With PBEsol, we obtain for AlAsO4 (P21) a cell volume of 200.2 Å³ and a number of formula units Z of 2.
With r2SCAN, we obtain for TiV3CN3 (No. 221) a unit-cell volume of 71.17 Å³, a number of atoms in the cell of 8 and a volume per atom of 8.896 Å³.